Calculated properties

According to r²SCAN, AgAuNb₂S₄ [P3̄m1] has a mean atomic volume of 18.9 A^3/atom.